Al1 Cl5 (space group Cm, No. 8) was studied in r2SCAN+rVV10, where its hull distance equals 117 meV per atom, its cohesion energy equals 2.91 eV atom⁻¹ and its theoretical density equals 2.08 g/cm³.
Within LDA, the (010) surface of Zr5TiZn6 (space group Cmmm) (6.9 Å film) is found to have a work function Φ of 4.27 eV.
A substitutional Sb impurity at the Os site in Os1 Ru1 Te4 (space group P2/m, No. 10) (1 of 4 replaced) was studied in r2SCAN, where its unit-cell parameter a equals 5.437 angstrom, its b-axis length equals 4.117 angstrom, its lattice parameter c equals 6.578 angstrom, its avg. dopant–NN distance (6 neighbors) equals 2.936 angstrom and its change in average atomic volume equals 5.829 %.
Ga2 Se5 (space group I4/m, No. 87) (temperature: 300) was studied in derived from AMSET without the carriers' screening of phonons (r2SCAN's bands fitted to HSE06's, with spin-orbit coupling), and from the phonons' Boltzmann equation (r2SCAN), where its ZT_max (p-type, T = 900 K, κ_ph scaled from 300 K) equals 0.95.
Ag1 O8 Sc1 Te2 (space group Cmmm, No. 65) (absolute temperature 300 K) was studied in r2SCAN, where its median group velocity of heat-carrying phonons along the direction of lowest thermal conductivity equals 2.0 km/s and its median lifetime of phonons carrying heat along the worst-conducting direction equals 4.5 ps.
BaMg2Zn6 (space group Immm) was studied in r2SCAN, where its ρλ product along the least favorable axis equals 20.6 ×10⁻¹⁶ Ω m².
Ni(SO4)2 (space group R3) was studied in r2SCAN+U, where its band gap pressure coefficient equals -169 meV/GPa, its calculated band gap volume deformation potential equals 3.62 eV, its calculated dE_g^dir/d ln V equals 3.52 eV, its slope of ln(magnetic moment) vs. ln(volume) equals 0.08 and its bulk modulus (K) equals 21.4 GPa.
Within r2SCAN, Ag1 Cr1 S4 Zr1 (space group Imma, No. 74) (absolute temperature 600 K) is found to have a frequency at which the normalised accumulated lattice thermal conductivity for 100 nm crystallites reaches 50% of 45 cm⁻¹ and a frequency at which the normalised accumulated lattice thermal conductivity for 100 nm crystallites reaches 90% of 183 cm⁻¹.
Within r2SCAN, Au2 Ca1 Hf1 (space group P4/mmm, No. 123) is found to have an interband ε_2 at 3 eV of 7.8 and an interband ε_2 at 5 eV of 7.7.
Mn7SiO12 (space group I41/acd) was studied in r2SCAN+rVV10, where its formation energy per atom equals -2.28 eV atom⁻¹. In the lab, it shows a formation enthalpy of -4260 kJ/mol (braunite, 298.15 K).
Al1 Ga1 Mg1 Se4 (space group I-4, No. 82) was studied in r2SCAN+rVV10, where its elastic modulus c11 equals 58.9 GPa, its elastic modulus c12 equals 25.9 GPa, its elastic modulus c13 equals 35.0 GPa, its elastic modulus c33 equals 56.5 GPa, its elastic modulus c44 equals 33.8 GPa and its elastic modulus c66 equals 27.1 GPa.
Within r2SCAN+rVV10, amorphous Sn45Al28In27 oxide (remark: a learned potential made the glass) is found to have a mass per unit volume of 5.90 g/cm³.